Sr-Pd-Ag compound Sr₂Pd₅Ag₁₂ (space group R-3m); r2SCAN; perceptual lightness L*: 79; CIE 1976 a* coordinate: 2; b* (CIELAB color): 8; CIELAB chroma C*: 8